r2SCAN gives a (112)-oriented ordered Rb0.75Li0.25O2 surface (#139) a surface energy γ of 0.17 J/m2.
r2SCAN gives the (0001) surface of NiPtIrO6 (P-31c) (ending in half a plane of Ni over 3 O) a surface energy γ of 0.66 J/m2.
r2SCAN predicts that the (211) surface of Ni2TiAl (Fm-3m) (no spin) has a surface energy γ of 2.31 J/m2.
r²SCAN+rVV10 gives a (011)-oriented surface of (C2H6)(CH4)(HCl)2(PBrF2) (#1) (remark: perhaps lowered by a distortion) a surface energy γ of 0.08 J/m2.
r2SCAN gives a (2-1-19)-oriented LiFeAlH6 surface (#146) (without spin polarization) a surface energy γ of 0.78 J/m2.
PBEsol predicts that a (11-20)-oriented BaSrNCl surface (#160) (15.7 Å slab) has a surface energy γ of 0.59 J/m2.
r2SCAN gives a (001)-oriented Sr3W2O9 surface (#15) (outermost layer Sr, subsurface 3 O) a surface energy γ of 0.63 J/m2.
optPBE-vdW gives the (100) surface of SrAgZn2In (Imm2) (4.3 Å film) (remark: doubtful: it includes the strain energy of another functional's geometry) a surface energy γ of 0.75 J/m2.